At the DFT-r2SCAN level, the sodium silver uranium sulfide NaAgUS3 [P21/m] shows a unit cell volume (Z = 2) of 287.9 Å³. According to DFT-r2SCAN, the Dy-Ag-Cu compound DyAgCu4 [F-43m] has a unit cell volume (Z = 4) of 357.1 Å³. According to DFT-r2SCAN, Ga2Ir2Fe2TiZr [P-4m2] has a cell volume V of 112.2 Å³, a number of formula units Z of 1 and a volume per atom of 14.02 Å³. At the DFT-r2SCAN level, ZnAu3 [Pm-3m] (remark: doubtful) shows a conventional cell volume (Z = 1) of 66.67 Å³ and a volume per atom of 16.67 Å³. At the DFT-r2SCAN level, the lanthanum palladium germanide LaPdGe [Pnma] shows a cell volume V (36 atoms) of 791.3 Å³. At the DFT-r2SCAN level, AgBiC2O6 [R-3] shows a unit cell volume (hexagonal axes) of 392.7 Å³, a number of atoms in the cell of 30 and a volume per atom of 13.09 Å³. At the DFT-r2SCAN level, ScS2H [R3m] shows a unit-cell volume (hexagonal axes) of 237.7 Å³ and a number of formula units Z of 3. At the DFT-PBEsol level, the Lu-Zn-Sn compound LuZnSn2 [P4/nmm] shows a volume of the conventional unit cell (8 atoms) of 172.6 Å³ and a volume per atom of 21.58 Å³.